With DFT-r2SCAN, we obtain for an isolated Sb impurity in tetragonal YSi2 (remark: it replaces Si) a solution energy E_sol at solute saturation of 2.13 eV, a volume difference relative to the pure host of 17.8 Å³ per solute atom and a maximum binding energy between the solute and a neighbouring vacancy of 1.25 eV.
Calculations on O3 Rb3 Tl1 in P2_1/c with DFT-r2SCAN yield an EFG tensor eigenvalue Vzz for Tl of 33.2 ×10²¹ V/m² and an EFG asymmetry (Tl) of 0.47.
With r2SCAN+rVV10 with HSE06 band edges, we obtain for the Li_Cd defect in Be1 Cd3 Se4 in P-43m (at the chemical potential limit most favorable to the defect) (remark: further charges may be stable) a formation energy (EF = Eg/2) of 0.14 eV.
Calculations on FeNi5Pd2 in I4/mmm with DFT-r2SCAN yield a saturation magnetisation μ_0M_s of 0.88 T and a Fermi-level spin polarization of -53 %.
With DFT-r2SCAN, we obtain for Mo5 Nb2 Ti5 in C2/m a stiffness coefficient c11 of 275 GPa, a stiffness coefficient c12 of 141 GPa, a stiffness coefficient c13 of 124 GPa, a stiffness coefficient c22 of 244 GPa, a stiffness coefficient c23 of 155 GPa and a stiffness coefficient c33 of 267 GPa.
Calculations on Sr2Hf3O8 in C2/m with DFT-r2SCAN yield a shear modulus of 51.2 GPa, an E-modulus of 134 GPa, a lateral contraction ratio ν of 0.31, a ρ of 7.07 g/cm3, a B of 115 GPa and an elastic anisotropy index Aᵁ of 0.73.
Calculations on As1 O5 Pd1 Sr1 in C2/c with DFT-r2SCAN yield an abs(CQ) for As of 46.8 MHz and a highest NQR transition frequency for As of 24.4 MHz.
Calculations on C4H7NO2S in P2_12_12_1 with r2SCAN+rVV10 yield an E_above_hull of 159 meV per atom, a cohesive energy of 4.43 eV/atom and a ρ of 1.67 g/cm3.
With r2SCAN with HSE06 band edges, we obtain for the HfGe2/GaSb(001) interface (remark: this method failed a lab check: a barrier's change between two contacts on one III–V crystal; this method failed a lab check: a barrier's change between two nitrides or other such compounds on Si or Ge) an n-type Schottky barrier height of 0.41 eV and a p-type Schottky barrier height of 0.13 eV.
With r2SCAN+rVV10 with HSE06 band edges, we obtain for S on Se's site in WMoSe2S2 in P-6m2 (in the growth that favours it most) a formation energy (EF = Eg/2) of -0.08 eV.
With r2SCAN shifted to the HSE06 gap, we obtain for Ba3 Cl4 Li2 O7 V2 in C2/m an energy at which direct absorption first reaches 1 per micrometre of 4.77 eV, a calculated blueshift of the absorption onset from the bandgap of 0.22 eV, an energy at which direct absorption first reaches 10 per micrometre of 5.17 eV, an α at 589 nm (direct transitions only) of 0.00 per μm and an ideal solar conversion efficiency of a 0.5 micron thick PV cell without phonon-assisted absorption of 0.0 %.
With DFT-r2SCAN, we obtain for Ca4CuAu in C2/c an imaginary dielectric function ε2 (interband only) at 0.5 eV of 83, an imaginary dielectric function ε2 (interband only) at 0.75 eV of 51, an imaginary dielectric function ε2 (interband only) at 1 eV of 30, an imaginary dielectric function ε2 (interband only) at 1.25 eV of 18, an imaginary dielectric function ε2 (interband only) at 1.5 eV of 12 and an imaginary dielectric function ε2 (interband only) at 2 eV of 7.8.
With r2SCAN+SOC, we obtain for conduction electrons in Mg1 O6 Te1 Ti1 in P-31c a Seebeck coefficient (1e+18 cm⁻³ doping, 300 K) of -532 μV K⁻¹, a Seebeck coefficient (1e+19 cm⁻³ doping, 300 K) of -336 μV K⁻¹, a Seebeck coefficient (1e+20 cm⁻³ doping, 300 K) of -156 μV K⁻¹ and a Seebeck coefficient (1e+21 cm⁻³ doping, 300 K) of -53 μV K⁻¹.
Calculations on Ge1 O4 Ti1 in I-4 with DFT-r2SCAN yield a volume of 20.5 A^3/atom.
With r2SCAN+rVV10, we obtain for Ag1 Al2 Br8 K1 in P-3 a volume of 30.7 A^3/atom.
Calculations on C2 F6 Te1 in P2_1/m with G0W0+BSE yield a binding energy Eb of the lowest-energy direct exciton of 2.751 eV and a BSE refractive index at 589 nm of 1.604.
Calculations on bandylite (Cu[B(OH)4]Cl) with r2SCAN and HSE06 yield a wavenumber of the highest-lying longitudinal polar phonon of 3584 cm-1.
With r2SCAN+rVV10, we obtain for Ac2 Ni2 Se1 in R-3m a ratio of absorption cross-section to particle volume for a small sphere suspended in water at wavelengths of 400 to 700 nm of 19 μm²/μm³ and a ratio of absorption cross-section to particle volume for a small sphere suspended in water at wavelengths of 700 to 1350 nm of 7.3 μm²/μm³.
Calculations on Al2 Ba1 Rh1 in Pnma with DFT-r2SCAN yield a ρλ product along the least favorable axis of 32.8 ×10⁻¹⁶ Ω m².
With HSE06+SOC, we obtain for cubic SrSi2 an undoped thermopower S at 300 K with relaxation time inversely proportional to the DOS of 173 μV K⁻¹, an undoped thermopower S at 600 K with relaxation time inversely proportional to the DOS of 111 μV K⁻¹ and an undoped thermopower S at 900 K with relaxation time inversely proportional to the DOS of 89 μV K⁻¹.
Calculations on the (11-20) surface of Co1 Pd1 in P-6m2 (4.0 Å slab) with DFT-HSE06 yield a magnetic moment of 1.23 μ_B/atom.
Calculations on ferroelectric orthorhombic HfO2(110) with a Ni2Si(001) overlayer with r2SCAN+rVV10 with HSE06 band edges (remark: this method failed a lab check: a barrier's change between two metals on one substrate) yield an n-type Schottky barrier height of 1.79 eV and a p-type Schottky barrier height of 4.25 eV.
Calculations on Nb1 Ru5 Ti6 in Immm with DFT-r2SCAN yield a number of 3d electrons per titanium atom in filled states of 2.8, a normalized first moment of the occupied Ti 3d projected density of states about EF of -2.07 eV, a number of 4d electrons per niobium atom in filled states of 4.6, a normalized first moment of the occupied Nb 4d projected density of states about EF of -1.59 eV, a number of 4d electrons per ruthenium atom in filled states of 7.4 and a normalized first moment of the occupied Ru 4d projected density of states about EF of -2.62 eV.
With r2SCAN+rVV10, we obtain for Al1 Cd2 Cu1 Te4 in I-4 a shear modulus of 19 GPa and an E-modulus of 51 GPa.
Calculations on the (10-11) surface of Ru3 Sb2 Zr2 in R3m (terminated by half a layer of Sb, with Zr beneath, from the bulk band edges) with DFT-r2SCAN yield a CBM depth below vacuum of 2.83 eV.
Calculations on Cs1 K1 N4 Nb1 V1 in F-43m (periodic 1/1 multilayer) with SevenNet-0 (machine-learned potential) yield a volume of 20.2 A^3/atom.
Calculations on hole-type charge carriers in Ag1 Cu1 In2 S8 Sn2 in Imm2 with r2SCAN+SOC (remark: The undoped crystal's own electrons and holes change the coefficient by 10 μV/K or more up to 10¹⁸ per cm³ at 600 K and up to 10¹⁹ at 900 K, and the second set's often at heavier doping and lower temperature too. Those values, of which some even have their sign reversed, hang on the gap, and on giving electrons and holes the same relaxation time. r2SCAN usually makes a gap too narrow. HSE06 gives these bands a gap of 1.38 eV) yield a Seebeck coefficient (1e+18 cm⁻³ doping, 900 K) of -273 μV K⁻¹, a Seebeck coefficient (1e+19 cm⁻³ doping, 900 K) of 357 μV K⁻¹, a Seebeck coefficient (1e+20 cm⁻³ doping, 900 K) of 411 μV K⁻¹ and a Seebeck coefficient (1e+21 cm⁻³ doping, 900 K) of 215 μV K⁻¹.
With DFT-r2SCAN, we obtain for Y2Cu3Ag in P4mm a density of states at the Fermi energy of 0.38 per eV per atom.
Calculations on S2 Sc2 Se1 in Immm with Boltzmann equation in r2SCAN+rVV10 yield a ratio of coherence conductivity κc to total lattice thermal conductivity κL at 300 K (BTE with the r2SCAN functional) of 1.49 %, a κph anisotropy ratio (max/min, 300 K, r2SCAN-BTE) of 1.87, a lowest directional κL at 300 K (r2SCAN, phonon BTE) of 7.11 W/mK, an average frequency-normalised phonon linewidth at 300 K (Boltzmann transport, r2SCAN) of 1.33 %, a direction-averaged lattice contribution to the thermal conductivity at 300 K from Boltzmann transport theory at the r2SCAN level of 10.23 W/mK and a direction-averaged lattice thermal conductivity κL for 20 nm grains at 300 K from dispersion-corrected r2SCAN of 3.95 W/mK.
Calculations on the Ag2SiS3(001)/K2PtCl6(100) heterointerface with r2SCAN+rVV10 with HSE06 band edges yield a valence-band offset (Ag2SiS3 minus K2PtCl6) of 1.76 eV and a conduction-band offset (Ag2SiS3 minus K2PtCl6) of 1.34 eV.
With DFT-r2SCAN, we obtain for Nb2 Ni2 Sn1 in Cmmm a stiffness coefficient c44 of 61.9 GPa, a stiffness coefficient c55 of 62.2 GPa and a stiffness coefficient c66 of 92.6 GPa.
With DFT-r2SCAN, we obtain for Ga1 In2 in I4/mcm an incompressibility of 46 GPa.